Calculated properties

Formula	Space group	Theory	ΔEf [eV atom⁻¹]
Rb3PaPu2Se6	C2/m	r2SCAN+rVV10	-1.76